First-principles data

S4 Si1 Sn1 (I-4) by DFT (PBE) → cell volume V 320.2 Å³, number of formula units Z 2, volume per atom 26.69 Å³
Nb3 O8 W1 (Pmmm) by DFT (PBE) → unit cell volume 141.8 Å³, number of formula units Z 1
Ag1 Cu1 (P4/nmm) by PET-MAD-S 1.6 (machine-learned potential) → cell volume (8 atoms) 115.3 Å³
HfTaGa (Ima2) by DFT (r2SCAN) → unit cell volume 215.8 Å³, number of formula units Z 4
Cu4 Dy3 Ge4 (Immm) by DFT (r2SCAN) → cell volume V (22 atoms) 381.5 Å³, volume per atom 17.34 Å³
Al2 Ga2 P1 Sb3 (R3m) by DFT (r2SCAN) → volume of the conventional unit cell (hexagonal axes, 24 atoms) 647.4 Å³
Fe1 Si2 U1 (Pbcm) by DFT (r2SCAN) → unit cell volume 258.1 Å³, number of formula units Z 4, volume per atom 16.13 Å³
Cd3 Mg1 Te6 Zn2 (P3m1) by WC → volume of the unit cell (Z = 1) 381.1 Å³
Eu1 O6 Ta2 (Pnma) by DFT (r2SCAN) → volume of the conventional unit cell 467.3 Å³, number of atoms in the cell 36
rock-salt potassium chloride by rev-vdW-DF2 → cell volume (8 atoms) 245.4 Å³
Se3 Te1 W2 (P3m1) by optB88-vdW → volume of the unit cell 136.8 Å³, number of formula units Z 1
B1 S3 Sb1 Se1 (Cmcm) by r²SCAN+rVV10 → volume of the unit cell 501.1 Å³, number of formula units Z 4
Al2 Ba1 O7 Sb2 (R32) by r²SCAN+rVV10 → cell volume V (hexagonal axes, Z = 3) 610.2 Å³
AgBiNiTeO6 (Pc) by r²SCANh → unit-cell volume 241.2 Å³, number of formula units Z 2
Na2 Nb1 O6 Ta1 (P4/mmm) by SevenNet-l3i5 (machine-learned potential) → unit cell volume (10 atoms) 127.6 Å³, volume per atom 12.76 Å³
Ti2SnMoS8 (P3m1) by PBE+D3(BJ) → cell volume (Z = 1) 226.0 Å³